Computed values

NaYRuH6 (F-43m), -2.4% biaxial strain in the (111) plane, other dimensions held by PBEsol → lowest zone-center optical phonon frequency (negative if imaginary) 182.4 cm^-1, average ε∞ 5.658, long-wavelength index of refraction (isotropic average) 2.379, ne − no -0.005
Co2NiCu2 (R-3m, rhombohedral), (10-11) facet, 8.5 Å thick film by r2SCAN → γ_surf 2.26 J/m2
γ-eucryptite (LiAlSiO4) (Pc) by r2SCAN (remark: signs depend on the cell's orientation) → r33^ion 0.13 pm/V, r13^ion -0.16 pm/V, r31^ion 0.16 pm/V, r51^ion -0.12 pm/V, r62^ion 0.12 pm/V, r53^ion 0.07 pm/V
CuZn3InS5 (P1, triclinic) by HSE06 → p-type Fermi surface complexity factor calculated with the HSE06 hybrid functional 1.2, HSE06 hole effective mass along the lightest direction 0.74 m₀, maximum effective mass of holes over all directions with the HSE06 hybrid functional 2.65 m₀, smallest HSE06 direct gap between the top two valence bands near the band edge 0.04 eV, assured Nv*K* for holes (HSE06) 1.2, assured valence-band density of states effective mass at the HSE06 level 1.43 m₀
Sr3Rh4Sb4 (I-43m, cubic) by r2SCAN → CIE L* 72, CIELAB a* -1, b* (CIELAB color) 2, chroma (C*ab) 2
CuPtTe4 (P2/m) by r2SCAN+rVV10 → mean net atomic charge of Cu from Bader analysis 0.21 e, mean net atomic charge of Pt from Bader analysis -0.44 e, mean net atomic charge of Te from Bader analysis 0.06 e
AgCu3In4Se8 (P1, triclinic) by HSE06 → computed energy band gap 0.80 eV
P6/mmm ThNi2(10-10) on R-3m RbNdSe2(10-11) by r2SCAN+rVV10 → shortest nearest-neighbor distance across the interface 2.33 Å, dipole potential step across the interface 2.13 eV